Simulation summary

DFT (PBEsol) run on CuAu-ordered GaInP2 (space group P-4m2) finished: conventional cell volume (4 atoms) = 90.54 Å³, volume per atom = 22.64 Å³
MACE-MPA-0 (machine-learned potential) run on CrNi₂Te₄ (space group C2/m, #12) finished: volume of the unit cell = 303.2 Å³, number of formula units Z = 2